B3As2Sb (I-4m2) | r2SCAN | cell volume V (12 atoms) 181.7 Å³ | volume per atom 15.14 Å³
Au6GaSn (R-3) | r2SCAN | cell volume V (hexagonal axes) 448.1 Å³ | number of atoms in the cell 24 | volume per atom 18.67 Å³
Ta8Ru3Mg (P4/mmm) | BEEF-vdW | cell volume V 207.8 Å³ | number of formula units Z 1 | volume per atom 17.31 Å³
orthorhombic ZrNiHg (Cmcm) | r2SCAN | cell volume V 214.8 Å³ | number of formula units Z 4 | volume per atom 17.90 Å³